DFT results

Task: estimate the HSE06 result for As3CsK in Fmmm, #69.
Answer: computed bandgap 0.8 eV